Simulation summary

FeNi5 in Cmmm | r2SCAN | average Fe Bader charge: 0.52 e | average Ni Bader charge: -0.10 e
Cs2CaMgP2 in No. 115 | r2SCAN+rVV10 | average Cs Bader charge: 0.69 e | average Ca Bader charge: 1.36 e | average Mg Bader charge: 1.55 e | average P Bader charge: -2.14 e
CaIr2P2 in P3221 | r2SCAN | average Ca Bader charge: 1.47 e | average Ir Bader charge: -0.54 e | average P Bader charge: -0.19 e
LaCuO3 in P4/mbm | r2SCAN | average La Bader charge: 2.18 e | average Cu Bader charge: 1.41 e | average O Bader charge: -1.20 e
LaInGeSe4 in P21 | r2SCAN+rVV10 | average La Bader charge: 1.86 e | average In Bader charge: 0.69 e | average Ge Bader charge: 0.96 e | average Se Bader charge: -0.88 e
Hf2Co3Ga in No. 194 | r2SCAN | average Hf Bader charge: 1.39 e | average Co Bader charge: -0.71 e | average Ga Bader charge: -0.66 e
K2Fe(AsO4)2 in No. 147 | r2SCAN+U | average K Bader charge: 0.88 e | average Fe Bader charge: 2.07 e | average As Bader charge: 2.80 e | average O Bader charge: -1.18 e
ScZr4In5 in No. 123 | r2SCAN | average Sc Bader charge: 1.23 e | average Zr Bader charge: 0.87 e | average In Bader charge: -0.94 e